We ran DFT (PBE) on GeSi<sub>3</sub> (Fmm2) and found that its unit cell volume (16 atoms) is 357.7 Å³ and its volume per atom is 22.36 Å³.
We ran DFT (r2SCAN) on LaHfN<sub>2</sub> (R-3m) and found that its volume of the conventional unit cell (hexagonal axes) is 171.5 Å³ and its number of atoms in the cell is 12.
We ran DFT (r2SCAN) on Fe<sub>13</sub>Ir<sub>3</sub> (P4/mmm) and found that its unit cell volume is 199.4 Å³ and its number of atoms in the cell is 16.
We ran DFT (PBEsol) on K<sub>2</sub>CAs<sub>2</sub> (C2/m) and found that its volume of the conventional unit cell is 303.6 Å³ and its number of formula units Z is 2.
We ran SevenNet-0 (machine-learned potential) on YScInN<sub>3</sub> (Imm2) and found that its cell volume V is 158.0 Å³, its number of atoms in the cell is 12 and its volume per atom is 13.16 Å³.
We ran DFT (PBEsol) on Li8ZnCdN4 (P2/m) and found that its conventional cell volume is 147.7 Å³, its number of atoms in the cell is 14 and its volume per atom is 10.55 Å³.
We ran DFT (PBE) on double perovskite Cs<sub>2</sub>NaEuCl<sub>6</sub> and found that its unit-cell volume (40 atoms) is 1333 Å³.
When fcc cobalt is calculated with EAM (force field), the unit-cell volume is 44.71 Å³ and the number of atoms in the cell is 4.
We ran DFT (PBE) on Li<sub>4</sub>NiWO<sub>6</sub> (C2) and found that its volume of the conventional unit cell (24 atoms) is 216.7 Å³.
We ran DFT (r2SCAN) on Li<sub>10</sub>Hf<sub>2</sub>MoN<sub>8</sub> (P2<sub>1</sub>/m) and found that its unit-cell volume is 413.3 Å³ and its number of atoms in the cell is 42.
When LaSc3O6 (R3) is calculated with SevenNet-0 (machine-learned potential), the unit cell volume (hexagonal axes) is 391.5 Å³ and the number of formula units Z is 3.
When tistarite (titanium(III) oxide) is calculated with DFT (r2SCAN), the cell volume V (hexagonal axes) is 311.3 Å³, the number of atoms in the cell is 30 and the volume per atom is 10.38 Å³.
When Ag2BeSiS4 (No. 121) is calculated with DFT-LDA, the unit-cell volume is 289.5 Å³ and the number of formula units Z is 2.
When RbKGe2I6 (R3) is calculated with DFT (r2SCAN), the unit cell volume (hexagonal axes) is 1327 Å³, the number of atoms in the cell is 30 and the volume per atom is 44.22 Å³.
We ran DFT (r2SCAN) on LaRh<sub>3</sub>Ga<sub>2</sub> (P6/mmm) and found that its conventional cell volume is 104.9 Å³ and its number of formula units Z is 1.
We ran DFT (r2SCAN) on SrAl<sub>2</sub>S<sub>4</sub> (strontium thioaluminate) (Cccm) and found that its conventional cell volume (Z = 4) is 663.3 Å³.
When ZnCd<sub>5</sub>Se<sub>3</sub>Te<sub>3</sub> (Pm) is calculated with DFT (PBEsol), the cell volume (Z = 1) is 357.9 Å³ and the volume per atom is 29.82 Å³.
When YIn<sub>2</sub>ScN<sub>4</sub> (Pm) is calculated with DFT (PBEsol), the conventional cell volume (8 atoms) is 124.7 Å³ and the volume per atom is 15.58 Å³.
We ran r2SCAN+SOC on BaCuSnGe<sub>2</sub> (I4mm) and found that its volume of the unit cell (10 atoms) is 232.2 Å³ and its volume per atom is 23.22 Å³.
When La<sub>2</sub>OCl (R-3m) is calculated with DFT (PBEsol), the unit cell volume (hexagonal axes) is 239.7 Å³ and the number of atoms in the cell is 12.
When WMoTe<sub>4</sub> (P-6m2) is calculated with r2SCAN+rVV10, the volume of the unit cell (6 atoms) is 154.6 Å³ and the volume per atom is 25.77 Å³.
When Nb<sub>2</sub>NiB<sub>2</sub> (Cmmm) is calculated with DFT (r2SCAN), the unit cell volume is 112.8 Å³ and the number of atoms in the cell is 10.
When In2Al2SSe3 (P3m1) is calculated with PET-OMat-S+D3(BJ) (machine-learned potential), the conventional cell volume is 206.0 Å³ and the number of formula units Z is 1.
We ran vdW-DF-cx on BAl<sub>3</sub>P<sub>3</sub>Sb (Amm2) and found that its volume of the conventional unit cell is 321.3 Å³ and its number of formula units Z is 2.
When Mn5Sn7 (I4mm) is calculated with DFT (r2SCAN), the unit-cell volume is 509.8 Å³ and the number of formula units Z is 2.
We ran DFT (r2SCAN) on LaYSn<sub>2</sub>O<sub>7</sub> (Imma) and found that its cell volume V is 589.6 Å³, its number of atoms in the cell is 44 and its volume per atom is 13.40 Å³.
When BaPbZr<sub>2</sub>O<sub>6</sub> (Cm) is calculated with MACE-MPA-0 (machine-learned potential), the unit-cell volume is 306.8 Å³ and the number of formula units Z is 2.
We ran BLYP on In<sub>4</sub>AlP<sub>4</sub>Sb (Imm2) and found that its cell volume V is 569.4 Å³, its number of formula units Z is 2 and its volume per atom is 28.47 Å³.
We ran DFT (r2SCAN) on Nb<sub>3</sub>V<sub>8</sub>In (P3m1) and found that its cell volume is 182.8 Å³ and its number of formula units Z is 1.
We ran r2SCAN+D3(BJ) on CsCl-type YAg and found that its volume of the unit cell (Z = 1) is 46.65 Å³.
We ran DFT (PBEsol) on AgTlS (Pnma) and found that its cell volume V (12 atoms) is 275.5 Å³.
We ran DFT (r2SCAN) on PtTi2O6 (P2/m) and found that its unit cell volume is 189.7 Å³ and its number of formula units Z is 2.